First-principles data

According to DFT-r2SCAN, Sr4Cu3Si (space group Pmm2) has a magnetic moment of 0.34 μB per formula unit.